Calculated properties

Task: estimate the r²SCAN result for a self-trapped electron in Ca2AgBiS4 in Fmm2 (remark: no self-trapped carrier was found).
Answer: stabilisation energy of the self-trapped state 0.00 eV

Q: What does PBEsol give for K2NiF4-type Ca2SiO4 in I4/mmm?
A: The ΔH$_{f}$ is -3.03 eV/atom.
In experiments on Ca2SiO4 (monoclinic, P21/c), the formation enthalpy is -2255.2 kJ/mol (298 K).

Q: What does r²SCAN give for AuCu$_{4}$Pt in Immm?
A: The DOS at E$_{F}$ is 0.34 per eV per atom.

Q: What does HSE06 give for I-42d CuAlTe2(001) on I-42d CdSnP2(100), fit 2 (remark: not checked against measurements)?
A: The valence band offset (CuAlTe$_{2}$ relative to CdSnP$_{2}$) is 0.78 eV and the conduction band offset (CuAlTe$_{2}$ relative to CdSnP$_{2}$) is 1.68 eV.

Q: What does r2SCAN+rVV10 give for InAgNaCl$_{6}$ in P312?
A: The Ag 4d partial density of states at the Fermi level per eV per Ag atom is 2.13, the In 5s partial density of states at the Fermi level per eV per In atom is 0.00, the In 5p partial density of states at the Fermi level per eV per In atom is 0.024 and the Cl 3p partial density of states at the Fermi level per eV per Cl atom is 0.62.

Q: What does r²SCAN give for InGaAl2O6 in Cm?
A: The unit cell dimension a is 11.68 Å, the lattice constant b is 3.010 Å, the unit cell dimension c is 6.149 Å, the ρ is 5.332 g cm⁻³, the avg. NN distance r$_{NN}$ is 1.872 Å and the cell angle beta (conventional cell) is 105.5 degrees.

Q: What does r²SCAN give for Ga$_{3}$Ni$_{4}$Sc$_{13}$ in P4$_{2}$/nmc?
A: The ω$_{p}$,min over all directions is 0.64 eV, the largest principal plasma frequency is 0.97 eV, the Fermi speed is 1.05 10⁵ m/s, the ρλ is 74.8 10⁻¹⁶ Ω m², the minimum ρλ over the transport axes is 61.3 10⁻¹⁶ Ω m² and the ρλ along the worst axis is 134.3 10⁻¹⁶ Ω m².

Task: estimate the BEEF-vdW result for zinc-blende HgSe.
Answer: ΔH$_{f}$ -0.07 eV/atom
In experiments on it, the formation enthalpy is -58 kJ/mol (α, 298 K, average of high-temperature measurements, third law vapour pressure).

Task: estimate the PBEsol result for In$_{2}$Au$_{3}$Pd$_{2}$ in C2/m (remark: without LO-TO splitting).
Answer: highest-frequency Γ mode without LO–TO splitting 169 cm⁻¹

Q: What does HSE06 give for PdNiBa$_{2}$Sb$_{2}$ in P$\bar{6}$m2?
A: The highest Ni on-site moment magnitude within atom-centered spheres is 0.44 μB.

Task: estimate the r²SCAN result for Cr$_{2}$N in I4$_{1}$/amd.
Answer: imaginary dielectric function ε$_{2}$ (interband only) at 3 eV 11 and imaginary dielectric function ε$_{2}$ (interband only) at 5 eV 7.9

Task: estimate the HSE06 + SOC result for holes in FeSi-type GaPd.
Answer: Seebeck coefficient S at T = 900 K and doping concentration 1e+18 cm⁻³ 23 μV K⁻¹, Seebeck coefficient S at T = 900 K and doping concentration 1e+19 cm⁻³ 23 μV K⁻¹, Seebeck coefficient S at T = 900 K and doping concentration 1e+20 cm⁻³ 23 μV K⁻¹ and Seebeck coefficient S at T = 900 K and doping concentration 1e+21 cm⁻³ 23 μV K⁻¹

Q: What does r²SCAN give for In$_{5}$Ag$_{4}$Sr$_{2}$ in Immm?
A: The C$_{abs}$/V of a small sphere in water (400–700 nm) is 17 μm²/μm³ and the C$_{abs}$/V of a small sphere in water (700–1350 nm) is 4.1 μm²/μm³.

Q: What does r²SCAN give for Fr2AmO4 in I4/mmm?
A: The E$_{hull}$ is 0.0 meV/atom, the ρ is 8.32 g cm⁻³ and the DFT+SOC formation energy is -2.172 eV/atom.

Q: What does r²SCAN give for RhFe$_{3}$ in Fm$\bar{3}$m?
A: The free-carrier plasma frequency is 5.57 eV, the root-mean-square Fermi velocity is 7.23 ×10⁵ m/s, the ρλ is 13.1 ×10⁻¹⁶ Ω m² and the spin polarization of the current is 47 %.

Q: What does LDA give for hexagonal NbB$_{2}$?
A: The volume is 9.0 A^3/atom.

Task: estimate the HISS result for AuGaSSe in I212121.
Answer: theoretical band gap E$_{g}$ 1.25 eV

Q: What does r2SCAN+rVV10 give for BiMgBaF in P4/nmm?
A: The E$_{hull}$ is 0.0 meV/atom, the cohesive energy of the solid is 3.99 eV/atom, the ρ is 6.12 g cm⁻³ and the DFT+SOC formation energy is -2.105 eV/atom.

Q: What does HSE06 give for a (100)-oriented surface of SnSr$_{4}$Se$_{5}$ in I4 (outermost layer SrSe, subsurface SrSe, SrSe and SrSe, from the bulk band edges)?
A: The surface electron affinity χ is 1.71 eV.

Q: What does HSE06 give for the Si 2p3/2 core level of clinopyroxene ZnSiO$_{3}$?
A: The binding energy with respect to the top of the valence band is 98.65 eV.

Q: What does r²SCAN give for Al$_{6}$Ge$_{5}$ in R$\bar{3}$c?
A: The average linear thermal expansion coefficient at 300 K is 8.6 ppm/K, the mean α$_{L}$ (300–1000 K) is 9.4 ppm/K, the coefficient of thermal expansion at 300 K in the full quasiharmonic approximation is 8.9 ppm/K, the Grüneisen parameter γ at 300 K is 1.00, the thermal pressure coefficient at 300 K is 1.9 MPa/K and the ΔV$_{ZP}$/V$_{static}$ is 0.53 % of volume.

Q: What does r2SCAN+rVV10 with HSE06 band edges give for Mg$_{\mathrm{i}}$ in Bi$_{2}$Mg$_{2}$Ba in P$\bar{3}$m1 (remark: further charges may be stable)?
A: The no. of unpaired electrons for defect charge +2 is 0.00, the no. of unpaired electrons for defect charge +1 is 1 and the no. of unpaired electrons for defect charge 0 is 0.00.

Q: What does PBEsol give for PbCdAu$_{2}$S$_{2}$Se$_{2}$ in Fmm2?
A: The ΔH$_{f}$ is -0.13 eV/atom.

Task: estimate the r²SCAN result for the Bi 4f core level of Bi2MoO6 in Pca21 (reference: bismuth, in space group 166).
Answer: binding energy with respect to the top of the valence band 157.04 eV, core-level binding energy shift 0.04 eV, initial-state term of the binding energy shift ΔE$_{B}$ -1.19 eV and core-hole screening contribution to the binding energy shift 1.23 eV